Computed values

rhombohedral CsGeBr3 (space group R3m)
functional: r²SCAN+rVV10
in-plane electron effective mass m*$_{ab}$: 0.37 m_e
electron effective mass along the c axis: 0.24 m_e

CoAu$_2$InO$_6$ (space group C2/c)
functional: r²SCAN+U
effective mass of electrons at an angle of 5° to the crystallographic a axis: 1.5 m_e
effective electron mass at 5° to the ab-plane normal: 2.5 m_e
electron effective mass m$_e$* along the b direction: 3.7 m_e